DFT results

* rubidium beryllium vanadium fluoride (RbBe2VF8) in R-3, rhombohedral: r2SCAN+U E_hull 8 meV atom⁻¹, ρ 3.12 g cm⁻³
* intermetallic YPt6In in P4/mmm, tetragonal: r2SCAN perceptual lightness L* 81, a* 0.00, b* -5, CIELAB chroma 5
* Cu2CdGeSe4 in Pmn21: r2SCAN shear modulus 24.7 GPa, Young's modulus of elasticity 65.6 GPa, Poisson's ratio 0.33, ρ 5.64 g cm⁻³, bulk modulus under hydrostatic loading 63.1 GPa, universal anisotropy 0.26; vs experiment: density = 5.638 g/cm³ (β, orthorhombic)
* ZnIn2Se4 in P-42m: r2SCAN and r2SCAN+rVV10 (remark: signs depend on the cell's orientation) bare electronic contribution to r41 -3.44 pm/V, bare electronic contribution to r63 -3.43 pm/V
* TaB2(10-12) covered by TaRu(101): r2SCAN+rVV10 work of separation per unit area 4.30 J/m^2, minimum interfacial distance 2.14 Å, junction contact potential -0.356 eV
* delta-Ni3Ta: r2SCAN ε2^inter(3 eV) 24, ε2^inter(5 eV) 11
* NiYBO4 in P2_1/m, monoclinic: r2SCAN+U ΔHf -2.73 eV per atom
* amorphous Ge30Sb17S28Se25: r2SCAN (remark: a learned potential made the glass) static relative permittivity 17.219
* vacancy-ordered double perovskite cesium chlorostannate in Fm-3m, cubic: r2SCAN+rVV10 and r2SCAN electron Fröhlich parameter αe 2.98, binding energy of the electron polaron 63 meV, polaron-renormalized electron effective mass 1.0 m0, Fröhlich electron-phonon coupling parameter for holes 6.24, ⟨ħω_LO⟩ 20 meV
* SnS2O6F2 in P2_1/c, monoclinic: r2SCAN+rVV10 dE_g/dP 1.0 meV/GPa, theoretical volume deformation potential of the band gap aV -0.02 eV, theoretical V(∂Eg^dir/∂V) -0.88 eV, bulk modulus under hydrostatic loading 19.8 GPa
* calcium platinum indium germanide (Ca2Pt2In3Ge) in Cm, monoclinic: r2SCAN Ca 3d partial density of states at the Fermi level per eV per Ca atom 0.28, Pt 5d partial density of states at the Fermi level per eV per Pt atom 0.18, In 5s partial density of states at the Fermi level per eV per In atom 0.052, In 5p partial density of states at the Fermi level per eV per In atom 0.34, Ge 4s partial density of states at the Fermi level per eV per Ge atom 0.051, Ge 4p partial density of states at the Fermi level per eV per Ge atom 0.29
* Th(C2O4)2·2H2O in C2/c, monoclinic: r2SCAN+rVV10 dNN(H–O) 0.97 Å, dNN(C–O) 1.24 Å, dNN(Th–O) 2.45 Å
* γ'-molybdenum monocarbide, pressure: 4 GPa: HISS lowest ω_opt(Γ) (< 0 if imaginary) 163.3 1/cm
* Pt2ScO6 in P-31m: r2SCAN unscreened free-electron (Drude) plasma energy 1.53 eV, smallest principal value of unscreened ħω_p 1.31 eV, lowest plasmon frequency 10.22 eV, percentage of solar radiation absorbed by an opaque slab 79 %, luminous transmittance T_lum for a 10 nm thin film 80 %, width of the energy range where the principal components of Re ε differ in sign 0.00 eV
* bismuth indium molybdenum oxide (Bi3InMo2O12) in C2/c, monoclinic, F_O center, Wyck. 8f, x/a = 0.05, y/b = 0.29, z/c = 0.53: r2SCAN with HSE06 band edges (remark: further charges may be stable) unpaired-electron count n_unp at a net charge of +1 0.00, unpaired-electron count n_unp at a net charge of 0 1
* Mo2GaC MAX phase in P63/mmc, at 600 K: r2SCAN (remark: metallic, and in good metals electrons carry most of the heat; by r2SCAN, their part is 23 W/(m K) at 300 K; the lattice part leaves out scattering by electrons, so may be too high) phononic part of the thermal conductivity 4.3 W m-1 K-1, lattice thermal conductivity κ_pure of isotopically pure material 4.5 W m-1 K-1, polycrystalline lattice thermal conductivity (100 nm grain size) 3.7 W m-1 K-1, lattice thermal diffusivity 1.4 mm²/s, isochoric heat capacity per unit volume 2.98 MJ/(m³ K), anharmonic phonon linewidth as a percentage of phonon frequency (weighted by heat capacity) 2.2
* carbon dioxide in P4_2/mnm, tetragonal, starting from the P42/mnm structure: LDA ΔHf -1.37 eV per atom
* BaSm2CuO5 in Pnma: r2SCAN+U TMF (4f moments excluded) 25 K, Weiss temperature neglecting the 4f magnetic moments -27 K, spin-wave bandwidth 14 meV
* HfSn2S2TeSe3 in Cm: rev-vdW-DF2 mean atomic volume 26.0 Å3/atom
* cesium rubidium gold antimonide (CsRbAuSb) in P2_1/m, monoclinic: r2SCAN+rVV10 square root of the per-axis mean-square displacement (MSD) of Cs at 298 K 0.195 Å, square root of the per-axis mean-square displacement (MSD) of Rb at 298 K 0.180 Å, square root of the per-axis mean-square displacement (MSD) of Au at 298 K 0.173 Å, square root of the per-axis mean-square displacement (MSD) of Sb at 298 K 0.167 Å
* Ti4NbC3N2 in R-3m, spin-orbit: if heavy: r2SCAN with the coupling to phonons linear specific heat coefficient γel (r2SCAN, incl. any SOC correction) 9.77 mJ/(mol K²)
* CaMg2Bi2 in P-3m1, (0001) surface, ending in half a plane of Ca over Bi, from the bulk band edges: HSE06 surface ionization potential 2.47 eV
* chromium niobium ruthenium selenide (CrNbRuSe6) in C222_1, orthorhombic: r2SCAN+rVV10 ρ 6.14 g cm⁻³, energy relative to competing phases 92 meV atom⁻¹, cohesive energy Ec 4.38 eV per atom, DOS at the Fermi level 0.27 per eV per atom
* tin nickel fluoride (Sn2NiF6) in P-3, trigonal, isolated sheet, 1L: rVV10 cleavage energy Ecl 0.48 J/m^2